La2Al3Ge4 (Cmce) / DFT (r2SCAN) / average Bader volume of La: 21.9 Å³ / average Bader volume of Al: 10.8 Å³ / average Bader volume of Ge: 27.8 Å³
CaIrO4 (P21), (11-1) surface, ending in half a plane of O over O, O, O and Ca and, on the other side, ending in half a plane of O over O, O and O / DFT (r2SCAN) / mean surface energy γ: 0.82 J/m² / isotropic part of the mean tensile surface stress: 0.9 N/m
La3Ag2Ga3 (Cmcm, orthorhombic) / DFT (r2SCAN) / interband part of Im ε(ω) at a photon energy of 3 eV: 8.7 / interband part of Im ε(ω) at a photon energy of 5 eV: 7.8
LaAuGe3 (I4mm, tetragonal) / DFT (r2SCAN) / CIELAB lightness L*: 85 / CIE 1976 a* coordinate: 1 / b*: 1 / CIELAB chroma C*: 2
Co3Pt (I4/mmm) / DFT (r2SCAN) / Co 3d orbital occupancy per atom: 7.7 / Co 3d-band center vs. EF (occupied states): -2.86 eV / Pt 5d orbital occupancy per atom: 9.1 / Pt 5d-band center vs. EF (occupied states): -4.13 eV
SrTe2O6 (P312, trigonal) / hybrid DFT (HSE06) / calculated energy band gap: 3.3 eV
BeMo2O4 (Fd-3m, cubic) / r²SCAN+U / cell volume per atom: 11 Å^3/atom
Ta3Nb4Au (Pmmm) / DFT (r2SCAN) / DOS at the Fermi level: 0.94 per eV per atom
Mn5PdS8 (F-43m, cubic) / r²SCAN + SOC / orbital moment of Pd for a-axis magnetisation: 0.072 μ_B
CsSrCrCl6 (P312) / r²SCAN+U+rVV10 / effective mass of holes in the a–b plane: 23 m₀ / mh* along c: 18 m₀
LiMg7V15AsO32 (P1, triclinic) / r²SCAN+U / cell volume per atom: 11 Å^3/atom
LaIr2B2N (I4/mmm, tetragonal) / DFT (r2SCAN) / La-site Vzz: -9.11 ×10²¹ V/m² / La-site field-gradient asymmetry parameter: 0.00 / La NQCC (absolute value): 45.4 MHz / highest zero-field quadrupole resonance frequency of the La nuclei: 9.73 MHz / B-site field-gradient asymmetry parameter: 0.00